## monoclinic Pt6Si5 (No. 11), (100) facet
r2SCAN results
surface energy: 1.52 J/m²

## ScPt3 (100) (Pm-3m)/HfO2 (111) (P2_1/c) stack
r2SCAN+rVV10 with HSE06 band edges results
remark: this method failed a lab check: a barrier's change between two metals on one substrate
electron barrier: 1.97 eV
hole barrier: 3.69 eV

## orthorhombic BaSrLaAlO5 (No. 57)
HSE06 results
energy of formation: -3.14 eV per atom

## rhombohedral ZnInAsSe (No. 160), (11-20) facet, 12.5-Å-thick slab
PBEsol results
surface electron affinity: 4.21 eV

## rhombohedral LuAuO2 (No. 166)
PBEsol results
remark: without LO-TO splitting
top optical phonon: 663 cm⁻¹

## L12 TiPd3, +2.4% biaxial strain parallel to (111), zero out-of-plane strain
mBEEF results
energy relative to the unstrained cell: 22.32 meV/atom
mean in-plane stress, positive in tension: 9.998 GPa

## monoclinic TlAg2RuCl8 (No. 10)
HSE06 results
sizes of the largest moments within atomic spheres (Ru): 0.76 μB

## weberite Na2NiCrF7, (010) facet, terminated by a half-occupied layer of NaNiF over 2 F, from the bulk band edges
r2SCAN+U results
surface ionization energy: 6.86 eV

## BaRhN (P42/mmc)
r2SCAN results
wavelength (dip in reflectance): 520 nm
reflectance (dip in reflectance): 27 %

## 2-manganese tetraphosphide, As-for-P substitution, Wyckoff position 2i (0.3, 0.65, 0.42)
r2SCAN with HSE06 band edges results
transition level above valence band (0/-1): 1.27 eV
transition level below conduction band (0/-1): 0.27 eV

## ZrTiNb14 (Cmmm)
r2SCAN results
quadrupole coupling size (Ti): 4.51 MHz
highest NQR line (Ti): 0.943 MHz

## orthorhombic Ca2Ag5Al4 (No. 69)
r2SCAN results
reflectance (450 nm): 53 %
reflectance (550 nm): 61 %
reflectance (633 nm): 64 %
reflectance (650 nm): 66 %